| compound | space group | case | theory | result |
|---|---|---|---|---|
| hexagonal boron nitride (0001)/dicalcium silicide (100) interface | - | - | r2SCAN+rVV10 | work of separation W_sep 0.29 J/m2; minimum interfacial distance 2.97 Å; interface dipole barrier -0.73 eV |
| Sc6As3PS2 | #12 | - | r²SCAN | formation enthalpy -1.81 eV per atom |
| ordered Mg0.5Hg0.5Te | #122 | temperature: 300, mass of: Hg, mass: 24.3 | Boltzmann equation in r2SCAN+rVV10, with Hg's mass set to 24.3 | relative coherence contribution to the lattice thermal conductivity at 300 K (BTE, r2SCAN, one element's mass changed) 7.54 %; r2SCAN BTE 4ph share of heat-carrying phonon scattering at T = 300 K with mass substitution on one element 34.9 %; κ-weighted median phonon MFP at 300 K with mass substitution on one element (Boltzmann transport, r2SCAN meta-GGA) 42.9 nm; lattice thermal conductivity along the a axis at 300 K from the Boltzmann transport equation in r2SCAN with the atomic mass of one element changed 1.93 W m⁻¹ K⁻¹; κL along b at 300 K (r2SCAN, phonon BTE, modified mass for one element) 1.93 W m⁻¹ K⁻¹; c-axis lattice thermal conductivity at 300 K from the Boltzmann transport equation in r2SCAN with the atomic mass of one element altered 1.73 W m⁻¹ K⁻¹ |
| Ru2GaGe | #123 | - | r²SCAN | reflectivity for light of wavelength 450 nm 50 %; reflectivity for light of wavelength 550 nm 40 %; reflectivity for light of wavelength 633 nm 32 %; reflectivity for light of wavelength 650 nm 30 % |